Calculated properties

Within r2SCAN+rVV10 with HSE06 band edges, F on Te's site in MgZn2Te3 (space group Cc) (site 4a at 0.37 0.41 0.11) is found to have an ε(+/−) − Ev of 1.50 eV and an Ec − ε(+/−) of 1.09 eV.

Within DFT-r2SCAN, Mg3Sb (space group #221) is found to have an ε″ (interband, 0.5 eV) of 19, an ε″ (interband, 0.75 eV) of 22, an ε″ (interband, 1 eV) of 51, an ε″ (interband, 1.25 eV) of 37, an ε″ (interband, 1.5 eV) of 32 and an ε″ (interband, 2 eV) of 10.

AuRhLa2 (space group #38) was studied in DFT-r2SCAN, where its electric field gradient (EFG) Vzz at rhodium nuclei equals -7.89 ×10²¹ V/m² and its quadrupole asymmetry parameter for rhodium equals 0.87.

Within MACE-MPA-0 (machine-learned potential), ScHfZr2Ti4 (space group Amm2) is found to have a polycrystalline shear modulus in the Voigt-Reuss-Hill approximation of 37.95 GPa, an E_Hill of 101.7 GPa, a highest Γ-point phonon frequency of the simulation cell of 193.8 cm⁻¹, an excess enthalpy over a mechanical mixture of Amm2 ScHfZr6 and Amm2 ScHfTi6 of 19.29 meV/atom, a Poisson's ratio (Voigt–Reuss–Hill average) of 0.340 and a speed of sound (longitudinal, polycrystalline) of 5.032 km/s.

Lu3CuO6 (space group P-1) was studied in DFT-r2SCAN, where its avg. on-site spring constant k of Lu equals 240 N/m, its avg. on-site spring constant k of Cu equals 380 N/m and its avg. on-site spring constant k of O equals 195 N/m.

Within DFT-r2SCAN, Nd2Li2Ge3 (space group #63) is found to have a worst-axis resistivity scaling figure of merit ρ0 × λ of 123 ×10⁻¹⁶ Ω m².

Gallium-site aluminum (site 1 of 3) in Ga4AuPd3Sr2 (space group #115) (1 in 16) was studied in DFT-r2SCAN, where its density of electronic states g(E) within roughly 0.4 eV on either side of the Fermi level equals 0.480 states/eV per atom.

VNbCu2O6 (space group #146) (-4.5% uniaxial strain along [0001], other dimensions held) was studied in DFT-r2SCAN, where its ⟨dNN⟩ equals 1.882 Å, its shortest Cu–neighbor distance in the first coordination shell equals 2.009 Å and its d_max from Cu to its first coordination shell equals 2.240 Å.

Within DFT-PBEsol, Al6Zn2Sc3Hf (space group #160) is found to have a calculated band gap of 0.00 eV.

Within DFT-PBEsol, Ga3AlMn3YO12 (space group #148) (remark: not the ground state) is found to have a magnetic moment of 0.60 μB per atom.

Within r2SCAN+rVV10, AlSiTe3 (space group #162) (at 300 K) is found to have a lattice thermal conductivity κL of 4.7 W/m·K, an isotopically pure lattice thermal conductivity of 4.9 W/m·K, a phonon thermal conductivity κph in grains of size 100 nm of 3.1 W/m·K, a thermal diffusivity of the lattice of 3.6 mm²/s, a CV per unit volume of 1.31 MJ/(m³ K) and a heat-capacity-weighted relative anharmonic linewidth (% of phonon frequency) of 2.0.

Within DFT-HSE06, chalcopyrite lithium aluminum ditelluride is found to have a calculated Eg (direct) of 3.12 eV, a calculated density of 4.00 g cm⁻³ and an energy relative to competing phases of -56 meV/atom.

bixbyite-type dithulium trisulfide (on the r2SCAN structure) was studied in DFT-HSE06 (remark: 4f levels left out), where its calculated band gap equals 3.19 eV. Measurements on Tm2S3 (cubic) find a band gap of 2.43 eV.

AgBiO2 (space group P21/m) was studied in r2SCAN + SOC, where its Seebeck coefficient α at 900 K without doping equals -407 μV/K.

P-type conduction in CdTm2Ge2 (space group #127) was studied in DFT-HSE06, where its S at carrier concentration 1e+18 cm⁻³ and T = 300 K equals 0 μV/K, its S at carrier concentration 1e+19 cm⁻³ and T = 300 K equals 0 μV/K, its S at carrier concentration 1e+20 cm⁻³ and T = 300 K equals 0 μV/K and its S at carrier concentration 1e+21 cm⁻³ and T = 300 K equals 1 μV/K.

Within DFT-r2SCAN, Nb2Zr2B3 (space group #12) (on the lattice of Zr2Nb2C3) is found to have a density of electronic states g(E) within roughly 0.2 eV on either side of the Fermi level of 0.495 states/eV per atom.

Within r2SCAN+rVV10, Sn2K2S3 (space group #199) is found to have a K 3p PDOS per atom integrated over occupied states of 6.0, an occupied K 3p band centre relative to the VBM of -13.62 eV, a Sn 5s PDOS per atom integrated over occupied states of 1.7, an occupied Sn 5s band centre relative to the VBM of -5.94 eV, a Sn 5p PDOS per atom integrated over occupied states of 1.9 and a S 3p PDOS per atom integrated over occupied states of 4.9.

Within DFT-r2SCAN, Bi3TlO4Br2 (space group #38) is found to have a calculated density of 8.21 g cm⁻³, an energy relative to competing phases of 9 meV/atom and a cohesive energy of 3.52 eV per atom.

AuNb2Ta (space group #65) was studied in DFT-r2SCAN, where its mean Bader effective charge QB of Ta equals 0.03 e, its mean Bader effective charge QB of Nb equals 0.40 e and its mean Bader effective charge QB of Au equals -0.84 e.

RuMnYGe2 (space group #119) was studied in MACE-MPA-0 (machine-learned potential), where its V/N equals 17.5 Å^3/atom.

The chlorine interstitial in bixbyite diindium trioxide (space group #206) was studied in r2SCAN with HSE06 band edges (remark: further charges may be stable), where its ε(3+/+) − Ev equals 0.48 eV, its Ec − ε(3+/+) equals 2.11 eV, its ε(+/0) − Ev equals 1.72 eV, its Ec − ε(+/0) equals 0.88 eV, its ε(0/−) − Ev equals 1.81 eV and its Ec − ε(0/−) equals 0.79 eV.

Within r2SCAN+rVV10, Cr(100) on top of cubic GaN(100) is found to have a shortest interatomic distance across the interface of 1.99 Å and an interface dipole barrier of -3.38 eV.

amorphous silicon aluminum oxynitride (Si0.51Al0.49O1.048N0.471) was studied in r2SCAN+rVV10 (remark: a learned potential made the glass; this method failed its lab check; its conductivities tend to be low), where its vibrational thermal conductivity at 100 K in the Allen–Feldman model equals 0.485 W/m·K, its vibrational thermal conductivity at 150 K in the Allen–Feldman model equals 0.757 W/m·K, its vibrational thermal conductivity at 200 K in the Allen–Feldman model equals 0.963 W/m·K, its vibrational thermal conductivity at 250 K in the Allen–Feldman model equals 1.12 W/m·K, its vibrational thermal conductivity at 400 K in the Allen–Feldman model equals 1.38 W/m·K and its vibrational thermal conductivity at 500 K in the Allen–Feldman model equals 1.47 W/m·K.

Within r2SCAN+U, Fe11O12 (space group P-1) is found to have a Fe 3d PDOS per atom integrated over occupied states of 6.1, an occupied Fe 3d band centre relative to the VBM of -4.08 eV, an O 2p PDOS per atom integrated over occupied states of 5.2 and an occupied O 2p band centre relative to the VBM of -4.28 eV.